First-principles data

Sn2O3F2 [C2/m] by DFT (r2SCAN) → total moment μ_tot 0.00 μB per formula unit
AlTe2 [P-3m1] by rev-vdW-DF2 → total moment μ_tot 0.00 μB per formula unit
PaNI [R-3m] by r2SCAN+rVV10 → total moment μ_tot 0.00 μB per formula unit
In2TaW3O12 [Pn-3m] by r2SCAN+rVV10 → total moment μ_tot 0.00 μB per formula unit
SrCoCO2 [P4/mmm] by DFT (r2SCAN) (remark: another spin order may be lower) → total moment μ_tot 0.67 μB per formula unit
Mn3Ge [I4/mmm] by r2SCAN-L → total moment μ_tot 0.98 μB per formula unit
CaLa4H14 [I4/m] by DFT (r2SCAN) → total moment μ_tot 0.00 μB per formula unit
Zr4AlN2 [Cmcm] by DFT (r2SCAN) → total moment μ_tot 0.00 μB per formula unit
Ti2CuAl3 [P6_3/mmc] by DFT-PBEsol → total moment μ_tot 0.71 μB per formula unit
Ag4InF8 [R-3m] by DFT (r2SCAN) → total moment μ_tot 1.00 μB per formula unit
LaLuO2Te [P4/nmm] by r2SCAN+rVV10 → total moment μ_tot 0.00 μB per formula unit
FeNiGeO4 [Pnma] by PBE+U → total moment μ_tot 0.00 μB per formula unit
Na2In2SnO6 [C2/m] by r2SCAN+rVV10 → total moment μ_tot 0.00 μB per formula unit
TiCoB [P-62m] by DFT (r2SCAN) → total moment μ_tot 0.00 μB per formula unit
Hf2Pd2In [P4/mbm] by DFT-PBE → total moment μ_tot 0.00 μB per formula unit
ErCo4Si [P-6m2] by DFT-PBE (remark: another spin order may be lower) → total moment μ_tot 6.91 μB per formula unit